Simulation summary

We ran r2SCAN with HSE06 band edges on La on Nb's site in LaNbO4 in I41/a (remark: further charges may be stable) and found that its ZPL of the conduction-band-to-defect transition (initial charge state -1) is 4.39 eV.
When interstitial Cd in Na6CdCl8 in Fm-3m is calculated with r2SCAN with HSE06 band edges (remark: further charges may be stable), the zero-phonon transition energy for hole capture by the q = +1 defect is 3.43 eV, the Franck–Condon shift for hole capture at charge +1 is 1.42 eV, the avg. phonon energy (h⁺ capture at q = +1) is 24 meV, the lower limit of the Huang-Rhys parameter for hole capture at q = +1 is 59.0, the classical hole capture barrier from the configuration coordinate diagram (initial charge +1) is 0.71 eV and the peak emission energy Eem for hole capture at charge +1 (if radiative) is 2.01 eV.
When a Gd substitutional on Na (Gd_Na) in tetragonal CsNa8B21O36 in I-4 (site 8g at 0.17 0.21 0.26) is calculated with r2SCAN with HSE06 band edges (remark: further charges may be stable), the zero-phonon transition energy for hole capture by the q = +1 defect is 5.13 eV, the Franck–Condon shift for hole capture at charge +1 is 1.11 eV, the avg. phonon energy (h⁺ capture at q = +1) is 73 meV, the classical hole capture barrier from the configuration coordinate diagram (initial charge +1) is 3.64 eV, the peak emission energy Eem for hole capture at charge +1 (if radiative) is 4.02 eV and the emission linewidth at 300 K for hole capture by the +1 charge state is 0.71 eV.
When Co on La's site in tetragonal LaOF in P4/nmm is calculated with r2SCAN with HSE06 band edges, the ZPL of the conduction-band-to-defect transition (initial charge state 0) is 3.38 eV, the reorganization energy for electron capture by the q = 0 defect is 1.10 eV, the mean phonon energy of the q → q − 1 electron-capture transition with q = 0 is 62 meV, the lower bound on the electron–phonon coupling strength (Huang–Rhys S) for electron capture at defect charge 0 is 17.7 and the peak emission energy Eem for electron capture at charge 0 (if radiative) is 2.28 eV.